Simulation summary

formula; symmetry; method; result
KV2O13I3; No. 46; rev-vdW-DF2; "volume of the conventional unit cell 1122 Å³; number of atoms in the cell 76"
BiSbSeTe2; R-3m; r²SCAN+D3(BJ); "volume of the conventional unit cell (hexagonal axes) 957.5 Å³; number of atoms in the cell 30"
Ru2CeMgP2; No. 164; N12; "volume of the conventional unit cell (6 atoms) 95.34 Å³; volume per atom 15.89 Å³"
Ga2ZnSiS6; No. 30; r²SCAN+rVV10; "volume of the conventional unit cell 844.8 Å³; number of atoms in the cell 40; volume per atom 21.12 Å³"